Simulation summary

Mn3Cl8 (P2) was studied in r2SCAN+rVV10, where its magnetic moment equals 3.00 μB/formula unit.
HfCu2Mg2SiO8 (C2/m) was studied in SOGGA (remark: another spin order may be lower), where its total magnetic moment equals 2.00 μB per formula unit.
Within PBEsol, Al2Ti5V (R-3m) (remark: doubtful: a reported test of magnetic order or of stability may not show what is said of it; another spin order may be lower) is found to have a total magnetic moment of 2.95 μB per formula unit.
Within OFR2, FeIr4 (R-3m) (remark: another spin order may be lower) is found to have a total magnetic moment per formula unit of 2.70 μB.